Simulation summary

r2SCAN gives BaCeBS4 (P21/m) a ΔE_hull of 3 meV atom⁻¹, an E_coh of 5.24 eV per atom and a density of 4.31 g/cm3.